Computed values

When Cu4Ni3Fe (C2/m) is calculated with r2SCAN, the largest sphere-integrated spin magnetisation is 3.05 Bohr magnetons.

We ran HSE06 on BaGdCuTe2Se (Cmcm) and found that its calculated energy gap is 1.2 eV.

We ran r2SCAN on ZnScInO4 (Imma) and found that its r²SCAN energy gap without spin-orbit interaction is 3.01 eV.

When a 2D slab of PdNa2Cl6 is calculated with optB86b-vdW, the E_vac − E_CBM is 6.1 eV.

When Pd3YAs2 (P-3m1) is calculated with r2SCAN, the yttrium 4d density of states at the Fermi energy per eV per yttrium atom is 0.55, the palladium 4d density of states at the Fermi energy per eV per palladium atom is 0.40, the arsenic 4s density of states at the Fermi energy per eV per arsenic atom is 0.052 and the arsenic 4p density of states at the Fermi energy per eV per arsenic atom is 0.45.

We ran r2SCAN+rVV10 on C9H20Br4ClN (I-4) and found that its calculated direct band gap is 3.43 eV.

We ran PBEsol on In2Rh (Fm-3m) and found that its formation energy is -0.3 eV atom⁻¹.

We ran r2SCAN on MoSi3 (Pmma) and found that its theoretical density is 5.03 g cm⁻³, its decomposition energy (negative if stable) is 123 meV/atom, its cohesive energy per atom is 5.14 eV atom⁻¹ and its electronic density of states at the Fermi level N(E_F) is 0.13 per eV per atom.

When the tetragonal GeO2(100)/Bi4Si3O12(110) heterojunction is calculated with r2SCAN+rVV10 with HSE06 band edges, the band offset VBM(GeO2) − VBM(Bi4Si3O12) is -1.06 eV.

When neutral interstitial H (H_i) in Nb5SiAs2 (C2/c) (32-site supercell) is calculated with optB88-vdW, the electronic DOS in a window of about ±0.4 eV centered on the Fermi energy is 0.554 states/eV per atom.

We ran r2SCAN on AlAuNb2 (P4/mmm) and found that its density of states at the Fermi energy including spin-orbit interaction is 0.64 per eV per atom.

We ran r2SCAN on amorphous Sb43Si19Se28Te10 (remark: a learned potential made the glass) and found that its dielectric constant κ (static) is 20.853.